DFT results

Within r²SCAN+rVV10, Fr2SeBr4Cl2 (space group I4/mmm, #139) is found to have a theoretical band gap of 2.04 eV.
manganese metatitanate (space group Pnma, #62) was studied in r²SCAN+U, where its bulk over shear modulus equals 1.97, its longitudinal sound speed equals 8.43 km/s, its transverse sound speed equals 4.64 km/s, its mean sound speed equals 5.17 km/s, its Debye temperature equals 707 K and its minimum lattice thermal conductivity equals 2.1 W/(m K).
Be4ZnSe5 (space group I-4m2) was studied in r2SCAN (remark: without LO-TO splitting), where its highest zone-center phonon frequency equals 589 cm-1.
Within r²SCAN+rVV10, Tm2MgSe4 (space group Fd-3m) is found to have a distance to the next valence band of 0.00 eV.
The (10-10) facet of Mg3Ir2PtIn3 (space group P-62m, #189) (slab thickness = 6.6 Å) was studied in r²SCAN+SOC, where its work function equals 4.26 eV.
Within PET-MAD-S 1.6+D3(BJ) (machine-learned potential), In2Ga3Al3As8 (space group P3m1, #156) (P3m1 ordering, 40% unlike pairs) is found to have a formation energy of -0.45 eV/atom.
Within r2SCAN, CaMgPtIn (space group Amm2) is found to have a volume of 22.5 Å³/atom.
Within HSE06, H(F) (site 1 of 2) in Cd4OF6 (space group P42/nmc, #137) (substituted fraction x = 1/24) is found to have a theoretical widest gap near the Fermi level of 3.500 eV and a theoretical gap between filled and empty levels of 3.500 eV.
Within r2SCAN, ZrNbCo2 (space group P21/m, #11) is found to have a net magnetic moment of 0.00 μB/atom.
ordered MgAs0.5P3.5 (space group P1, #1) ((001)-plane biaxial strain: +1%) was studied in r2SCAN, where its lowest optical phonon at the zone centre (negative if imaginary) equals 106.0 cm⁻¹.
Sn2Ge4SeTe5 (space group P3m1, #156) was studied in PBEsol, where its elastic constant C33 equals 53.95 GPa, its elastic constant C44 equals 34.43 GPa, its Poisson's ratio (Hill average) equals 0.228, its longitudinal speed of sound in a polycrystal equals 3.561 km/s, its transverse speed of sound in a polycrystal equals 2.114 km/s and its elastic Debye temperature equals 232.3 K.
Free holes in YAsOSe2 (space group P4/nmm, #129) was studied in r²SCAN + spin-orbit coupling (remark: The undoped crystal's own electrons and holes change the coefficient by 10 μV/K or more up to 10¹⁸ per cm³ at 300 K, up to 10¹⁹ at 600 K and up to 10²⁰ at 900 K, and the second set's often at heavier doping and lower temperature too. Those values, of which some even have their sign reversed, hang on the gap, and on giving electrons and holes the same relaxation time. r2SCAN usually makes a gap too narrow), where its Seebeck coefficient at 600 K (doping 1e+19 per cm³) equals 55 μV/K, its Seebeck coefficient at 600 K (doping 1e+20 per cm³) equals 82 μV/K and its Seebeck coefficient at 600 K (doping 1e+21 per cm³) equals 110 μV/K.
Within r2SCAN, Zr3CoIn (space group C2/m, #12) is found to have a shear modulus of 36.7 GPa, a Young's modulus of 98.3 GPa, a Poisson ratio of 0.34, a density of 7.27 g/cm³, a hydrostatic bulk modulus of 99.7 GPa and a universal anisotropy index of 1.1.
Within PBEsol, the (110) facet of MnFe2Ni (space group P4mm, #99) (slab thickness = 5.2 Å) is found to have a largest spin moment on one atom of 3.628 μB.
Ba2RhBiN (space group P4/mmm, #123) was studied in r²SCAN+rVV10, where its formation energy equals -0.76 eV/atom.
RhPdSi2 (space group Pmc21, #26) was studied in r2SCAN, where its interband ε2 (0.5 eV) equals 20, its interband ε2 (0.75 eV) equals 12, its interband ε2 (1 eV) equals 9.0, its interband ε2 (1.25 eV) equals 12, its interband ε2 (1.5 eV) equals 14 and its interband ε2 (2 eV) equals 14.
PtPd2Ga (space group P4/mmm, #123) was studied in PET-OMat-S (machine-learned potential), where its lowest optical phonon at the zone centre (negative if imaginary) equals 98.26 cm⁻¹.
ScAuO (space group P4/nmm, #129) was studied in PBEsol, where its lowest optical phonon at the zone centre (negative if imaginary) equals 54.26 cm⁻¹.
V5Sb4 (space group I4/m, #87) was studied in r²SCAN + spin-orbit coupling, where its magnetic anisotropy constant equals -0.36 MJ/m³, its magnetic anisotropy energy equals -0.084 meV per magnetic atom and its spin magnetisation equals 0.36 T.
RbGa2Bi2 (space group I4/mmm, #139) was studied in r²SCAN+rVV10, where its mean Bader basin volume (Rb) equals 31.2 Å³, its mean Bader basin volume (Ga) equals 22.8 Å³ and its mean Bader basin volume (Bi) equals 43.6 Å³.
Within r²SCAN+rVV10, GeV2Se5 (space group R-3m, #166) (remark: the magnetic order is undecided) is found to have a net magnetic moment of 0.49 μB/atom.
Within r2SCAN, GdInF6 (space group Fm-3m, #225) is found to have an effective density of valence states at 300 K of 8.8e+20 per cm³, a distance to the next valence band of its spin of 0.00 eV and a distance to the valence top of the other spin of 0.63 eV.
La3AlTe6 (space group Cmc21) was studied in r²SCAN+rVV10, where its bulk modulus equals 40 GPa.
Within r2SCAN, Ni3PtSi4 (space group P21/m, #11) (calculated at 600 K) is found to have a frequency below which heat is carried (50%) of 56 cm-1 and a frequency below which heat is carried (90%) of 135 cm-1.